DFT results

According to LDA, AlC2Nb3 (space group P63/mmc) has a total magnetic moment of 0.00 μB/formula unit.